{"compound": "Y2Cr4Ga3C3", "space_group": "#15", "method": "r²SCAN", "density of states at the Fermi level [per eV per atom]": 0.38}
{"compound": "Eu2V2O7", "space_group": "#12", "method": "r²SCAN", "site-resolved magnetic moment (Eu) [μ_B]": 6.47, "site-resolved magnetic moment (V) [μ_B]": 0.28}
{"compound": "Sb2GaP3", "space_group": "#146", "system": "lattice parameters set to In2GaP3 values", "method": "PET-OMat-S (machine-learned potential)", "lowest q = 0 optical phonon frequency ν_opt (minus sign if imaginary) [1/cm]": -48.94}
{"compound": "Be3ZnTe4", "space_group": "P-43m", "system": "Ga substituting for Be, 1 in 12", "method": "SOGGA", "cell spin magnetic moment [μ_B]": 0.925, "maximum atom-resolved spin moment [μ_B]": 0.206}
{"compound": "NaCa2Fe2N3", "space_group": "Cc", "method": "PET-OMat-S (machine-learned potential)", "ΔE_f [eV per atom]": -0.49}
{"compound": "BaAgSF", "space_group": "#129", "method": "r2SCAN+rVV10", "atomic volume [Å3/atom]": 20.7}
{"compound": "Zr3Ir3SiB2", "space_group": "#189", "method": "r²SCAN", "bulk elastic modulus [GPa]": 239}
{"compound": "YRu2GeSi", "space_group": "#107", "method": "r²SCAN", "atomic volume [Å3/atom]": 17.1}
{"compound": "BaMg3", "space_group": "#194", "method": "LDA", "D(E) averaged from about 0.2 eV below to about 0.2 eV above E_F [states/eV per atom]": 1.002}
{"compound": "LaMgZn2Si2", "space_group": "#164", "method": "r²SCAN", "reflectivity (450 nm) [%]": 54, "reflectivity (550 nm) [%]": 51, "reflectivity (633 nm) [%]": 54, "reflectivity (650 nm) [%]": 54}
{"compound": "Y4Zr3O12", "space_group": "#2", "system": "n-type conduction", "method": "HSE06 + spin-orbit coupling", "peak thermoelectric power factor per relaxation time at 300 K [×10¹⁰ W/(m K² s)]": 7.1, "peak thermoelectric power factor per relaxation time at 600 K [×10¹⁰ W/(m K² s)]": 15, "peak thermoelectric power factor per relaxation time at 900 K [×10¹⁰ W/(m K² s)]": 17}
{"compound": "FeV(PO4)2F2", "space_group": "#2", "method": "r2SCAN+U", "ratio of bulk to shear moduli (K/G)": 1.29, "v_l [km s⁻¹]": 6.37, "shear sound velocity [km s⁻¹]": 3.94, "average sound velocity [km s⁻¹]": 4.34, "T_D [K]": 570, "glass limit of κ_lat [W m⁻¹ K⁻¹]": 1.5}